DFT-r2SCAN gives KNaRu2O8 (space group No. 12) a unit cell volume of 379.0 Å³ and a number of formula units Z of 2.

DFT-PBEsol gives Cr2Hf2C3 (space group No. 12) a unit cell volume (Z = 2) of 158.9 Å³ and a volume per atom of 11.35 Å³.

DFT-PBE gives Ce2Sb (space group No. 139) a unit cell volume of 352.5 Å³ and a number of atoms in the cell of 12.

DFT-r2SCAN gives YGaAl2 (space group No. 123) a unit cell volume (4 atoms) of 76.16 Å³ and a volume per atom of 19.04 Å³.

DFT-r2SCAN predicts that Y2Pd2O7 (space group No. 227) has a unit cell volume (88 atoms) of 1044 Å³.

DFT-r2SCAN predicts that PtB2O4 (space group No. 15) has a unit cell volume (28 atoms) of 252.2 Å³.

MS2 predicts that L21 Pd2ZrIn has a unit cell volume of 281.0 Å³ and a number of formula units Z of 4.

r2SCAN+rVV10 gives Ta32GaSe7 (space group No. 99) a unit cell volume of 728.8 Å³ and a number of atoms in the cell of 40.